Simulation summary

Compound	Symmetry	Method	Result
Pt2 Sc3 Zn1	#123	HSE06	unit cell volume (6 atoms) 108.5 Å³
Y3In2Te6	R-3m	vdW-DF-cx	unit cell volume (hexagonal axes, 33 atoms) 1076 Å³
Au4 Ca1 Sb2	#166	PBEsol	unit cell volume (hexagonal axes) 452.1 Å³; number of formula units Z 3
Br6 Cs1 Mo1	#166	HSE06	unit cell volume (hexagonal axes) 919.1 Å³; number of atoms in the cell 24
K4 Pb1 Sn1 Zn2	#38	PBEsol	unit cell volume 557.2 Å³; number of atoms in the cell 16
Ga3AlP2Sb2	Cmm2	SevenNet-0 (machine-learned potential)	unit cell volume 397.4 Å³; number of atoms in the cell 16
C5 Nb1 Ta2 Ti2	#160	PBEsol	unit cell volume (hexagonal axes) 317.4 Å³; number of atoms in the cell 30
TiMo5	P2/m	PBEsol	unit cell volume 92.02 Å³; number of atoms in the cell 6; volume per atom 15.34 Å³
Ga2 In3 Li3 Nb4 O8	#147	r2SCAN	unit cell volume (80 atoms) 1052 Å³
Na1 O7 V3	#59	r2SCAN	unit cell volume (Z = 2) 274.6 Å³
Ba2 S2 Te2 Zr1	#139	r2SCAN	unit cell volume 446.9 Å³; number of formula units Z 2
Al2 Ni1	#140	PBEsol	unit cell volume 163.3 Å³; number of atoms in the cell 12
Ga4 Mg1	#164	r2SCAN+rVV10	unit cell volume 91.80 Å³; number of formula units Z 1; volume per atom 18.36 Å³
Au1 Te2 Tl1	#119	MACE-MPA-0 (machine-learned potential)	unit cell volume 245.5 Å³; number of formula units Z 2
Al1 In1 N4 Sn3	#7	r2SCAN+rVV10	unit cell volume 565.9 Å³; number of atoms in the cell 36
TiSi	P4/mmm	r2SCAN	unit cell volume (Z = 1) 28.54 Å³
WMoS2Se2	Pm	PBE+D3(BJ)	unit cell volume 110.5 Å³; number of atoms in the cell 6
Ce1 F6 V1	#12	r2SCAN+U	unit cell volume 290.1 Å³; number of atoms in the cell 16; volume per atom 18.13 Å³
Ir3 Mg1	#44	PBEsol	unit cell volume (8 atoms) 114.0 Å³
Ag2 Au1 Rb1 S2	#15	HSE06	unit cell volume (Z = 4) 742.4 Å³
Cu1 Ta2	#140	r2SCAN+rVV10	unit cell volume (12 atoms) 188.4 Å³
Lu1 S2	#14	r2SCAN	unit cell volume 229.2 Å³; number of atoms in the cell 12
C1 Hf1 Mo1 N2 Zr1	#63	r2SCAN+SOC	unit cell volume (24 atoms) 276.9 Å³
Mn3 O7 Zn1	#148	PBE+U	unit cell volume (hexagonal axes) 745.1 Å³; number of atoms in the cell 66; volume per atom 11.29 Å³